Q: What does DFT (r2SCAN) give for Tl2CoI4 in No. 121?
A: The magnetization M is 0.43 μ_B/atom.

Task: estimate the PBEsol+DMFT at 600 K, paramagnetic result for YFeBr in No. 164 (double counting: following, kelvin: 600).
Answer: computed paramagnetic-phase band gap from dynamical mean-field theory 0.0 eV, mass enhancement m*/m from DFT+DMFT 1.7, γ per formula unit (DMFT) 13.1 mJ/(mol K²), maximum persistent local moment μ_loc (one Cartesian component, paramagnetic DMFT) 0.7 μB and largest equal-time local moment along one axis in DMFT 1.88 μB